First-principles data

We ran r²SCAN with HSE06 band edges on a C dopant on an O site in 3R-silver gallate (remark: further charges may be stable) and found that its zero-phonon line for electron capture in charge state +1 is 1.23 eV, its Franck–Condon relaxation energy on electron trapping by the +1 charge state is 0.21 eV, its emission peak energy for radiative electron capture in charge state +1 is 1.02 eV and its PL FWHM (300 K, electron capture, initial charge +1) is 0.25 eV. When ScHf$_{2}$Ni$_{4}$Ge$_{4}$ (Immm) is calculated with DFT (r2SCAN), the scandium 3d density of states at the Fermi energy per eV per scandium atom is 0.86, the hafnium 5d density of states at the Fermi energy per eV per hafnium atom is 0.47, the nickel 3d density of states at the Fermi energy per eV per nickel atom is 0.72, the germanium 4s density of states at the Fermi energy per eV per germanium atom is 0.011 and the germanium 4p density of states at the Fermi energy per eV per germanium atom is 0.25. We ran WC on ScAgZnAl (F-43m) (in the ScCuZnAl lattice) and found that its electronic density of states near the Fermi level (within about 0.2 eV) is 0.285 states/eV per atom and its average Fermi velocity is 8.099 10⁵ m/s. We ran HSE03 on IrPt$_{3}$ (I4/mmm) and found that its calculated band gap is 0.00 eV.